[r2SCAN meta-GGA] EuAg4Sb2 in R-3m: E_f = -0.37 eV per atom
[rMS-RPBEl] Sr3PtAl2InSi2 in Amm2 (remark: doubtful: it includes the strain energy of another functional's geometry): E_f = -0.46 eV per atom
[r2SCAN+U+rVV10] Zn2MnSnO6 in C2: E_f = -1.80 eV per atom
[r2SCAN meta-GGA] Nb2WMn in P4/mmm: E_f = 0.03 eV per atom
[r2SCAN meta-GGA] Sc3MnSi3 in C2/m: E_f = -0.78 eV per atom
[r2SCAN meta-GGA] Mg6Pd3Sn in P-3m1: E_f = -0.47 eV per atom
[r2SCAN meta-GGA] Zn3In2N4 in P4_2/nmc: E_f = 0.10 eV per atom
[PET-MAD-S 1.6 (machine-learned potential)] Sr4N2FI in R-3m: E_f = -1.73 eV per atom